Computed values

## LiPSeS2 [C2/m]
DFT-r2SCAN results
electronic band gap at the r2SCAN level without SOC: 1.69 eV